Sr3Hg2 in P4/mbm by r²SCAN => logarithmic moment ω_log of the Eliashberg spectral function at the r2SCAN level 5.3 meV, r2SCAN London penetration depth λ_L in the clean limit 80 nm, intrinsic coherence length ξ_0 from r²SCAN 2269 nm, electron–phonon coupling constant times mean square phonon energy 20 meV²
tetragonal N2ScY in P4/nmm by GGA-PBEsol => volume per atom 12.8 Å³ per atom
cubic Ag3CuI4 in P-43m by GFN1-xTB (tight binding) => volume per atom 34.3 Å³ per atom
(010)-oriented monoclinic Ge2Si4TaW2 surface in Cm, 6.9 Å thick film by r²SCAN => density of states N(E) averaged over approximately E_F ± 0.2 eV 0.629 states/eV per atom